Calculated properties

Q: What does DFT (r2SCAN) give for the Zr2Te (001) surface (Pnma) (half a layer of Zr termination above Te)?
A: The Δz of surface Zr (positive away from the slab center) is -0.46 angstrom.

Q: What does DFT (r2SCAN) give for the (10-10) surface of SrInAsO (P63mc) (ending in half a plane of In2O2 over SrAs)?
A: The Δz of surface In (positive away from the slab center) is -0.59 angstrom and the Δz of surface O (positive away from the slab center) is -0.62 angstrom.

Q: What does r2SCAN+rVV10 give for the CaY2Te2Se2 (10-1) surface (P2/m) (half a layer of YSe2 termination above Te)?
A: The Δz of surface Se (positive away from the slab center) is -0.01 angstrom and the Δz of surface Y (positive away from the slab center) is -0.12 angstrom.

Task: estimate the r2SCAN+U result for the Zn2Ni3O8 (10-10) surface (P63mc) (half a layer of O termination above O).
Answer: Δz of surface O (positive away from the slab center) -0.09 angstrom

Q: What does DFT (r2SCAN) give for the (011) surface of TiMoN2 (Pmmn) (ending in Ti over 2 N)?
A: The Δz of surface Ti (positive away from the slab center) is -0.20 angstrom.

Task: estimate the DFT (r2SCAN) result for the NbFe6Al5 (011) surface (Immm) (half a layer of Al termination above Fe, Al, Fe and Al).
Answer: Δz of surface Al (positive away from the slab center) -0.09 angstrom

Task: estimate the DFT (r2SCAN) result for the Ti2Pd2InBi (101) surface (I-42d) (half a layer of Pd termination above TiBi, Pd and TiIn).
Answer: Δz of surface Pd (positive away from the slab center) -0.27 angstrom

Task: estimate the r2SCAN+rVV10 result for the (001) surface of CuP15 (P-1) (ending in P over 2 P).
Answer: Δz of surface P (positive away from the slab center) 0.04 angstrom

Q: What does DFT (r2SCAN) give for the cesium hexafluoroaurate (11-20) surface (R-3) (F termination above F and F)?
A: The Δz of surface F (positive away from the slab center) is -0.03 angstrom.

Task: estimate the DFT (r2SCAN) result for the potassium pyrophosphate (10-10) surface (P63/mmc) (2 K (out of K2P2O) termination above 2 O, P2O (out of K2P2O) and 4 O).
Answer: Δz of surface K (positive away from the slab center) -0.33 angstrom

Task: estimate the DFT (r2SCAN) result for the (210) surface of anglesite (PbSO4) (Pnma) (ending in O over O and PbSO2).
Answer: Δz of surface O (positive away from the slab center) 0.26 angstrom

Task: estimate the DFT (r2SCAN) result for the Zr2Ta3Ir (0001) surface (P63/mmc) (half a layer of Ir termination above Zr).
Answer: Δz of surface Ir (positive away from the slab center) -0.27 angstrom